Calculated properties

When Pd8Zn3Al4Ge (Pm-3m) is calculated with r²SCAN, the net magnetic moment is 0.00 μB per formula unit.
When Co4Cu3 (P3m1) is calculated with GGA-PBE (remark: another spin order may be lower), the magnetic moment is 6.27 μB per formula unit.
When Ti(CO3)2 (titanium(IV) carbonate) (P21/c) is calculated with HSEsol, the total magnetic moment per formula unit is 0.00 μB.
When BaRuAsO6 (P312) is calculated with GGA-PBEsol (remark: not the ground state), the total magnetic moment per formula unit is 2.71 μB.
When KAsBr4 (C2/c) is calculated with r²SCAN+rVV10, the net magnetic moment is 0.00 μB per formula unit.
We ran r²SCAN+rVV10 on Mg4ZrN4 (P-1) and found that its magnetic moment is 0.00 μB per formula unit.
We ran GGA-PBEsol on TiVO4 (Cmmm) and found that its total magnetic moment is 1.00 μB per formula unit.
We ran GGA-PBEsol on FeAu3F7 (Cmmm) (remark: another spin order may be lower) and found that its net moment is 4.13 μB per formula unit.
When CaNb3O6 (Immm) is calculated with HSE (remark: the magnetic order is undecided), the magnetic moment is 0.00 μB per formula unit.
We ran r²SCAN+rVV10 on Tl3BS3 (P21/m) and found that its net moment per formula unit is 0.00 μB.
We ran PBEsol+SOC on OsF6 (osmium(VI) fluoride) (R-3) (remark: another spin order may be lower) and found that its total magnetic moment per formula unit is 1.81 μB.
We ran r²SCAN on BaTa8O12 (R-3) and found that its net magnetic moment per formula unit is 0.00 μB.
When AgTiVO5 (P21/m) is calculated with r²SCAN, the magnetic moment is 0.00 μB per formula unit.
We ran r²SCAN on Zr4BN2 (Cmcm) and found that its total magnetic moment is 0.00 μB per formula unit.
We ran r²SCAN+rVV10 on HgCdBe3Se5 (Cc) and found that its magnetic moment is 0.00 μB/formula unit.
When Gd2Mg3Au5 (I4/m) is calculated with GGA-PBE, the magnetic moment is 14.32 μB/formula unit.
We ran GGA-PBE on CoFeB (Ima2) and found that its net moment is 2.88 μB/formula unit.
When ThC2 (thorium dicarbide) (I4/mmm) is calculated with r²SCAN, the total spin moment is 0.00 μB per formula unit.
We ran r²SCAN on RbGe2 (P63/mmc) and found that its total magnetic moment is 0.00 μB/formula unit.
When CeMgGa (P-62m) is calculated with r²SCAN (remark: the magnetic order is undecided), the total spin moment is 0.00 μB per formula unit.
When CuCo6 (Cmcm) is calculated with MS2 (remark: another spin order may be lower), the total spin moment is 10.74 μB per formula unit.
When Ba2InSbSe5 (Cmc21) is calculated with r²SCAN+rVV10, the magnetic moment is 0.00 μB per formula unit.
We ran PBEsol+SOC on WCo3 (P4/mmm) (remark: another spin order may be lower) and found that its total spin moment per formula unit is 3.51 μB.
When Sc2GaB2 (Pmmm) is calculated with r²SCAN (remark: the magnetic order is undecided), the magnetic moment is 0.00 μB/formula unit.